Simulation summary

Within r2SCAN, Rb2BiF7 (space group C2/c) is found to have a formation energy of -2.5 eV per atom.
Within r²SCAN+U, CaAgNiF6 (space group C2/c) is found to have a formation energy of -2.6 eV per atom.
LaNbO4 (space group I41/a) was studied in r2SCAN, where its formation energy equals -3.5 eV per atom.
Within RPBE, RbFeMo2O8 (space group P-3m1) is found to have a formation energy of -1.8 eV per atom.
SrPb3I8 (space group R-3m) was studied in r²SCAN+rVV10, where its formation energy equals -1.0 eV per atom.
MgCdCo2Ni2In2 (space group P-4m2) (1 + 1 superlattice) was studied in LDA (remark: doubtful), where its formation energy equals 0.0 eV per atom.
Ba4PdIn3 (space group Pmm2) was studied in r2SCAN, where its formation energy equals -0.5 eV per atom.
Al3P2As (space group P3m1) was studied in PBEsol, where its formation energy equals -0.5 eV per atom.